Calculated properties

At the DFT-r2SCAN level, La2PtAu3Sn4 (P-4m2, tetragonal) shows a unscreened plasma energy of free electrons of 4.52 eV, a least unscreened plasma energy over polarisations of 3.40 eV, a lowest plasmon of 11.85 eV, a plasmonic quality −ε1/ε2 at 633 nm of 0.14, a sunlight absorbed by an opaque piece of 41 % and a daylight through a 10 nm film of 26 %.

At the DFT-r2SCAN level, AgAu2In2 (Pmmn, orthorhombic) shows a unscreened plasma energy of free electrons of 7.11 eV, a least unscreened plasma energy over polarisations of 6.21 eV, a plasmonic quality −ε1/ε2 at 633 nm of 1.1, a sunlight absorbed by an opaque piece of 23 %, a daylight through a 10 nm film of 30 % and a width of hyperbolic range of 0.00 eV.

At the DFT-r2SCAN level, Ti5Mn4Ag (P4/mmm, tetragonal) shows a unscreened plasma energy of free electrons of 3.64 eV, a least unscreened plasma energy over polarisations of 3.30 eV, a lowest plasmon of 11.23 eV, a sunlight absorbed by an opaque piece of 43 %, a daylight through a 10 nm film of 19 % and a width of hyperbolic range of 0.00 eV.

At the DFT-r2SCAN level, Pu2N2Te (I4/mmm, tetragonal) shows a unscreened plasma energy of free electrons of 0.89 eV, a lowest plasmon of 15.98 eV, a sunlight absorbed by an opaque piece of 62 %, a daylight through a 10 nm film of 50 % and a mean interband ε2 from 800 to 2500 nm of 16.

According to DFT-r2SCAN, LaAg (Cmcm, orthorhombic) has a unscreened plasma energy of free electrons of 3.34 eV, a least unscreened plasma energy over polarisations of 3.25 eV, a lowest plasmon of 10.75 eV, a plasmonic quality −ε1/ε2 at 633 nm of 0.76, a sunlight absorbed by an opaque piece of 38 % and a daylight through a 10 nm film of 40 %.

According to DFT-r2SCAN, CaCu2ZnAl (Imm2) has a unscreened plasma energy of free electrons of 6.62 eV, a least unscreened plasma energy over polarisations of 5.91 eV, a lowest plasmon of 12.14 eV, a plasmonic quality −ε1/ε2 at 633 nm of 1.4, a sunlight absorbed by an opaque piece of 23 % and a daylight through a 10 nm film of 35 %.

At the DFT-r2SCAN level, BaNi4As2 (Cmmm) shows a unscreened plasma energy of free electrons of 2.96 eV, a least unscreened plasma energy over polarisations of 2.18 eV, a lowest plasmon of 11.69 eV, a plasmonic quality −ε1/ε2 at 633 nm of 0.22, a sunlight absorbed by an opaque piece of 44 % and a daylight through a 10 nm film of 31 %.

According to DFT-r2SCAN, Ga2Ti5N3 (R-3m, rhombohedral) has a unscreened plasma energy of free electrons of 2.93 eV, a least unscreened plasma energy over polarisations of 2.59 eV, a lowest plasmon of 15.31 eV, a plasmonic quality −ε1/ε2 at 633 nm of 0.11, a sunlight absorbed by an opaque piece of 42 % and a daylight through a 10 nm film of 22 %.